crystal & space group & theory & result \\
\hline
monoclinic B12 O25 Zn8 & Cm, monoclinic & r²SCAN+rVV10 & volume of the conventional unit cell (Z = 2) 819.0 Å³ \\
cubic Ni1 S1 Se1 & P213, cubic & DFT-r2SCAN & cell volume V (12 atoms) 201.7 Å³ \\
hexagonal Ni3Sn & - & DFT-PBEsol & cell volume 99.36 Å³; number of formula units Z 2 \\
orthorhombic Ga4 Lu2 Zr3 & Cmcm, orthorhombic & DFT-r2SCAN & conventional cell volume 734.8 Å³; number of formula units Z 4 \\